DFT (PBEsol) predicts that B-Ta₂O₅ has a unit-cell volume of 335.9 Å³, a number of formula units Z of 4 and a volume per atom of 12.00 Å³. DFT-LDA predicts that RhCu in P4/nmm has a unit-cell volume (Z = 2) of 48.76 Å³ and a volume per atom of 12.19 Å³. revTPSS predicts that MoPt2-type VPt₂ has a unit-cell volume (Z = 2) of 85.14 Å³. HISS gives HfRh3 in R-3m a unit-cell volume (hexagonal axes, 12 atoms) of 177.2 Å³. r2SCAN meta-GGA predicts that LiSnF₃ in R3m, #160 has a unit-cell volume (hexagonal axes) of 200.9 Å³ and a number of atoms in the cell of 15. HSE12 gives RuCoNi2Al6 in P3m1 a unit-cell volume of 137.9 Å³, a number of formula units Z of 1 and a volume per atom of 13.79 Å³. PET-MAD-S 1.6 (machine-learned potential) gives In₃Ga₃AlP₇ in R3m, #160 a unit-cell volume (hexagonal axes, 42 atoms) of 948.2 Å³ and a volume per atom of 22.58 Å³. WC gives GaO in Immm, #71 a unit-cell volume of 109.6 Å³ and a number of formula units Z of 4. HSE03 gives L12 ZrRh₃ a unit-cell volume of 59.99 Å³ and a number of atoms in the cell of 4. DFT-LDA gives PbHg₆S₇ in R3m, #160 a unit-cell volume (hexagonal axes, 42 atoms) of 1065 Å³. HSEsol+SOC gives CsRhS2 in R3m a unit-cell volume (hexagonal axes) of 258.3 Å³, a number of formula units Z of 3 and a volume per atom of 21.52 Å³. PET-OMat-S (machine-learned potential) gives PdAg₂Sn₄ in C2/m, #12 a unit-cell volume (Z = 2) of 325.2 Å³.